Sc4Mg3Al (#166) by DFT (r2SCAN) => ωp 3.03 eV, Fermi-surface rms average of vF 2.92 ×10⁵ m/s, electrical resistivity times electron MFP 16.7 ×10⁻¹⁶ Ω m², lowest plasma frequency ωp 2.88 eV, maximum Drude plasma frequency 3.10 eV, electrical resistivity times electron mean free path (ρ·λ) for transport along the best axis 15.7 ×10⁻¹⁶ Ω m²
La2RhAuGa (#11) by DFT (r2SCAN) => ωp 2.93 eV, Fermi-surface rms average of vF 3.24 ×10⁵ m/s, electrical resistivity times electron MFP 20.0 ×10⁻¹⁶ Ω m², lowest plasma frequency ωp 2.42 eV, maximum Drude plasma frequency 3.35 eV, electrical resistivity times electron mean free path (ρ·λ) for transport along the best axis 16.3 ×10⁻¹⁶ Ω m²
Ir2Al8Ge (C2/m) by DFT (r2SCAN) => ωp 4.15 eV, Fermi-surface rms average of vF 6.72 ×10⁵ m/s, electrical resistivity times electron MFP 20.8 ×10⁻¹⁶ Ω m², lowest plasma frequency ωp 3.76 eV, maximum Drude plasma frequency 4.70 eV, electrical resistivity times electron mean free path (ρ·λ) for transport along the best axis 17.9 ×10⁻¹⁶ Ω m²
NiZn8Ga2 (#12) by DFT (r2SCAN) => ωp 5.88 eV, Fermi-surface rms average of vF 9.38 ×10⁵ m/s, electrical resistivity times electron MFP 14.2 ×10⁻¹⁶ Ω m², lowest plasma frequency ωp 4.64 eV, maximum Drude plasma frequency 7.29 eV, electrical resistivity times electron mean free path (ρ·λ) for transport along the best axis 9.83 ×10⁻¹⁶ Ω m²
Heusler Pd2ZrAl (Fm-3m) by DFT (r2SCAN) => ωp 4.69 eV, Fermi-surface rms average of vF 4.69 ×10⁵ m/s, electrical resistivity times electron MFP 11.0 ×10⁻¹⁶ Ω m²
Ba2CuGa3Sn4 (#115) by DFT (r2SCAN) => ωp 4.58 eV, Fermi-surface rms average of vF 8.28 ×10⁵ m/s, electrical resistivity times electron MFP 22.7 ×10⁻¹⁶ Ω m², lowest plasma frequency ωp 1.36 eV, maximum Drude plasma frequency 5.52 eV, electrical resistivity times electron mean free path (ρ·λ) for transport along the best axis 16.1 ×10⁻¹⁶ Ω m²
Ba2AuAl7 (#99) by DFT (r2SCAN) => ωp 3.70 eV, Fermi-surface rms average of vF 5.99 ×10⁵ m/s, electrical resistivity times electron MFP 23.0 ×10⁻¹⁶ Ω m², lowest plasma frequency ωp 3.09 eV, maximum Drude plasma frequency 3.97 eV, electrical resistivity times electron mean free path (ρ·λ) for transport along the best axis 19.8 ×10⁻¹⁶ Ω m²
MgZr3Fe8 (#160) by DFT (r2SCAN) => ωp 2.55 eV, Fermi-surface rms average of vF 2.84 ×10⁵ m/s, electrical resistivity times electron MFP 25.3 ×10⁻¹⁶ Ω m², lowest plasma frequency ωp 2.38 eV, maximum Drude plasma frequency 2.63 eV, electrical resistivity times electron mean free path (ρ·λ) for transport along the best axis 23.8 ×10⁻¹⁶ Ω m²
Zr6IrN4 (#63) by DFT (r2SCAN) => ωp 3.40 eV, Fermi-surface rms average of vF 4.09 ×10⁵ m/s, electrical resistivity times electron MFP 18.7 ×10⁻¹⁶ Ω m², lowest plasma frequency ωp 2.24 eV, maximum Drude plasma frequency 4.01 eV, electrical resistivity times electron mean free path (ρ·λ) for transport along the best axis 14.6 ×10⁻¹⁶ Ω m²
Mg2Ag4In3 (#166) by DFT (r2SCAN) => ωp 6.20 eV, Fermi-surface rms average of vF 11.7 ×10⁵ m/s, electrical resistivity times electron MFP 15.2 ×10⁻¹⁶ Ω m², lowest plasma frequency ωp 5.90 eV, maximum Drude plasma frequency 6.35 eV, electrical resistivity times electron mean free path (ρ·λ) for transport along the best axis 14.5 ×10⁻¹⁶ Ω m²
SrAgGa3 (I-4m2) by DFT (r2SCAN) => ωp 5.55 eV, Fermi-surface rms average of vF 9.15 ×10⁵ m/s, electrical resistivity times electron MFP 14.8 ×10⁻¹⁶ Ω m², lowest plasma frequency ωp 5.31 eV, maximum Drude plasma frequency 6.00 eV, electrical resistivity times electron mean free path (ρ·λ) for transport along the best axis 13.8 ×10⁻¹⁶ Ω m²
Pd3Te2Se6 (#148) by DFT (r2SCAN) => ωp 2.97 eV, Fermi-surface rms average of vF 3.62 ×10⁵ m/s, electrical resistivity times electron MFP 22.5 ×10⁻¹⁶ Ω m², lowest plasma frequency ωp 2.67 eV, maximum Drude plasma frequency 3.11 eV, electrical resistivity times electron mean free path (ρ·λ) for transport along the best axis 20.7 ×10⁻¹⁶ Ω m²
CaRhGa4 (#63) by DFT (r2SCAN) => ωp 4.92 eV, Fermi-surface rms average of vF 6.75 ×10⁵ m/s, electrical resistivity times electron MFP 14.5 ×10⁻¹⁶ Ω m², lowest plasma frequency ωp 4.24 eV, maximum Drude plasma frequency 6.03 eV, electrical resistivity times electron mean free path (ρ·λ) for transport along the best axis 9.60 ×10⁻¹⁶ Ω m²
Sr2Ag3ZnIn4 (#115) by DFT (r2SCAN) => ωp 5.25 eV, Fermi-surface rms average of vF 7.79 ×10⁵ m/s, electrical resistivity times electron MFP 14.4 ×10⁻¹⁶ Ω m², lowest plasma frequency ωp 3.94 eV, maximum Drude plasma frequency 5.79 eV, electrical resistivity times electron mean free path (ρ·λ) for transport along the best axis 11.7 ×10⁻¹⁶ Ω m²
Ba3Al11 (#71) by DFT (r2SCAN) => ωp 3.68 eV, Fermi-surface rms average of vF 5.45 ×10⁵ m/s, electrical resistivity times electron MFP 21.4 ×10⁻¹⁶ Ω m², lowest plasma frequency ωp 3.19 eV, maximum Drude plasma frequency 4.27 eV, electrical resistivity times electron mean free path (ρ·λ) for transport along the best axis 17.7 ×10⁻¹⁶ Ω m²
Pd8InP2 (C2/m) by DFT (r2SCAN) => ωp 3.88 eV, Fermi-surface rms average of vF 5.24 ×10⁵ m/s, electrical resistivity times electron MFP 18.1 ×10⁻¹⁶ Ω m², lowest plasma frequency ωp 3.54 eV, maximum Drude plasma frequency 4.13 eV, electrical resistivity times electron mean free path (ρ·λ) for transport along the best axis 16.3 ×10⁻¹⁶ Ω m²
La2CoCu (#123) by DFT (r2SCAN) => ωp 3.70 eV, Fermi-surface rms average of vF 4.03 ×10⁵ m/s, electrical resistivity times electron MFP 15.9 ×10⁻¹⁶ Ω m², lowest plasma frequency ωp 3.54 eV, maximum Drude plasma frequency 3.77 eV, electrical resistivity times electron mean free path (ρ·λ) for transport along the best axis 14.8 ×10⁻¹⁶ Ω m²
AgInSn (#1) by DFT (r2SCAN) => ωp 5.67 eV, Fermi-surface rms average of vF 9.48 ×10⁵ m/s, electrical resistivity times electron MFP 15.5 ×10⁻¹⁶ Ω m², lowest plasma frequency ωp 4.74 eV, maximum Drude plasma frequency 6.11 eV, electrical resistivity times electron mean free path (ρ·λ) for transport along the best axis 13.4 ×10⁻¹⁶ Ω m²
Ir2TiSn (#139) by DFT (r2SCAN) => ωp 2.79 eV, Fermi-surface rms average of vF 6.06 ×10⁵ m/s, electrical resistivity times electron MFP 41.4 ×10⁻¹⁶ Ω m², lowest plasma frequency ωp 1.89 eV, maximum Drude plasma frequency 4.02 eV, electrical resistivity times electron mean free path (ρ·λ) for transport along the best axis 21.3 ×10⁻¹⁶ Ω m²
IrPdPt (P3m1) by DFT (r2SCAN) => ωp 6.91 eV, Fermi-surface rms average of vF 4.20 ×10⁵ m/s, electrical resistivity times electron MFP 4.97 ×10⁻¹⁶ Ω m², lowest plasma frequency ωp 6.32 eV, maximum Drude plasma frequency 7.19 eV, electrical resistivity times electron mean free path (ρ·λ) for transport along the best axis 4.83 ×10⁻¹⁶ Ω m²
La3Rh2(CN)2N (I4/mmm) by DFT (r2SCAN) => ωp 3.73 eV, Fermi-surface rms average of vF 5.91 ×10⁵ m/s, electrical resistivity times electron MFP 21.2 ×10⁻¹⁶ Ω m², lowest plasma frequency ωp 2.89 eV, maximum Drude plasma frequency 4.09 eV, electrical resistivity times electron mean free path (ρ·λ) for transport along the best axis 17.3 ×10⁻¹⁶ Ω m²
Ba2Sn2Sb2As (C2/m) by r2SCAN+rVV10 => ωp 2.24 eV, Fermi-surface rms average of vF 4.75 ×10⁵ m/s, electrical resistivity times electron MFP 51.9 ×10⁻¹⁶ Ω m², lowest plasma frequency ωp 1.35 eV, maximum Drude plasma frequency 2.92 eV, electrical resistivity times electron mean free path (ρ·λ) for transport along the best axis 30.3 ×10⁻¹⁶ Ω m²
La2ZnSnBi3 (P-4m2) by r2SCAN+rVV10 => ωp 3.63 eV, Fermi-surface rms average of vF 6.22 ×10⁵ m/s, electrical resistivity times electron MFP 25.6 ×10⁻¹⁶ Ω m², lowest plasma frequency ωp 2.26 eV, maximum Drude plasma frequency 4.15 eV, electrical resistivity times electron mean free path (ρ·λ) for transport along the best axis 20.4 ×10⁻¹⁶ Ω m²
rock salt TmAs (#225) by DFT (r2SCAN) => ωp 2.02 eV, Fermi-surface rms average of vF 6.76 ×10⁵ m/s, electrical resistivity times electron MFP 83.1 ×10⁻¹⁶ Ω m²